DFT results

α-NbO2
functional: PBE0
Debye temperature (ΘD): 605 K
measured: Debye temperature 594.8 K (tetragonal, 296 K, from elastic constants, Hill average of measured single-crystal constants)

cubic Y2O3 (Ia-3)
functional: B3LYP
Debye temperature (ΘD): 496 K
measured: Debye temperature 460 K (bixbyite)